CaLaPt4Sn2 in P-6m2, neutral Ca interstitial, 32-atom cell, from the pure elements
functional: HSE06
remark: doubtful: it includes the strain energy of another functional's geometry
defect formation energy: 0.59 eV

(110)-oriented Cu6ZnFe2Sn3S12 surface in I-4
functional: r²SCAN
surface energy: 0.57 J/m²

Ti5Mn4Co in P4/mmm, neutral titanium-site vacancy (site 2 of 3), 40 atoms per supercell
functional: r2SCAN+rVV10
remark: doubtful
density of states within about 0.4 eV of the Fermi level: 0.848 states/eV per atom
spin polarisation near the Fermi level: -43.21 %
net spin moment of the cell: 19.27 μB
largest spin moment on one atom: 2.821 μB

La2Ag15In2 in R-3m
functional: r²SCAN
reflectance (450 nm): 55 %
reflectance (550 nm): 66 %
reflectance (633 nm): 72 %
reflectance (650 nm): 73 %